r²SCAN predicts that TaNiRhIr (Pmmm) has a states at the Fermi level of 0.36 per eV per atom.
r²SCAN gives Y<sub>2</sub>Cu<sub>4</sub>SnGe<sub>3</sub> (#115) a states at the Fermi level of 0.33 per eV per atom.
r²SCAN predicts that TaNb<sub>2</sub>Ga (#123) has a states at the Fermi level of 0.42 per eV per atom.
r²SCAN gives Sr<sub>2</sub>Rh<sub>4</sub>CuSn<sub>3</sub> (#115) a states at the Fermi level of 0.42 per eV per atom.
r²SCAN gives Sc4HfPt5 (P4/mmm) a states at the Fermi level of 0.65 per eV per atom.
r²SCAN gives NdPtSn (#189) a states at the Fermi level of 0.29 per eV per atom.
r²SCAN predicts that Sr2Pd3AuSi4 (P-4m2) has a states at the Fermi level of 0.50 per eV per atom.
r²SCAN predicts that MgTiRhIr (#216) has a states at the Fermi level of 0.071 per eV per atom.
r²SCAN gives CeRuIn<sub>2</sub> (#63) a states at the Fermi level of 0.54 per eV per atom.
r²SCAN gives Zr<sub>6</sub>AuGa (#200) a states at the Fermi level of 0.93 per eV per atom.
r²SCAN predicts that La2CoNiSn4 (Amm2) has a states at the Fermi level of 0.32 per eV per atom.
r²SCAN gives Ba<sub>2</sub>PdGa<sub>3</sub>Sn<sub>4</sub> (#115) a states at the Fermi level of 0.40 per eV per atom.
r²SCAN+rVV10 predicts that BaLa5Te8 (I-4) has a states at the Fermi level of 0.63 per eV per atom.
r²SCAN gives TiNi2Zn (Fm-3m) a states at the Fermi level of 0.66 per eV per atom.
r²SCAN gives Ni<sub>2</sub>GeTe (#59) a states at the Fermi level of 0.48 per eV per atom.
r²SCAN+rVV10 gives FrCm2Cl8 (Cmmm) a states at the Fermi level of 0.042 per eV per atom.
r²SCAN predicts that MnCo3Ge2 (P-3m1) has a states at the Fermi level of 0.30 per eV per atom.
r²SCAN predicts that Ti5Sn2C3 (R-3m) has a states at the Fermi level of 0.33 per eV per atom.
r²SCAN gives Cu15AuZn4 (P4/mmm) a states at the Fermi level of 0.26 per eV per atom.
r²SCAN predicts that Hf<sub>5</sub>Ru<sub>4</sub>Al (#123) has a states at the Fermi level of 0.48 per eV per atom.
r²SCAN predicts that Nb<sub>6</sub>NiC<sub>4</sub> (#63) has a states at the Fermi level of 0.47 per eV per atom.
r²SCAN gives La<sub>2</sub>MnZnC (#123) a states at the Fermi level of 0.73 per eV per atom.
r²SCAN gives Rh<sub>5</sub>IrPt<sub>2</sub> (#139) a states at the Fermi level of 1.18 per eV per atom.
r²SCAN predicts that RhAuZn6 (Fmmm) has a states at the Fermi level of 0.33 per eV per atom.
r²SCAN gives Ti<sub>6</sub>IrCu (#139) a states at the Fermi level of 0.97 per eV per atom.
r²SCAN gives ScZrCo<sub>2</sub> (#123) a states at the Fermi level of 0.39 per eV per atom.
r²SCAN predicts that Ca<sub>5</sub>Mg<sub>19</sub>Si<sub>12</sub> (#189) has a states at the Fermi level of 0.092 per eV per atom.
r²SCAN gives Y3Mg3RhPdCu (P-6) a states at the Fermi level of 0.75 per eV per atom.
r²SCAN gives MnNi<sub>6</sub>Zn<sub>3</sub> (#11) a states at the Fermi level of 0.49 per eV per atom.
r²SCAN gives ZrTi4Ru (C2/m) a states at the Fermi level of 0.89 per eV per atom.
r²SCAN gives Nb<sub>3</sub>Fe<sub>8</sub>Al (#160) a states at the Fermi level of 0.74 per eV per atom.
r²SCAN predicts that La<sub>2</sub>Pd<sub>7</sub>In<sub>12</sub> (#174) has a states at the Fermi level of 0.30 per eV per atom.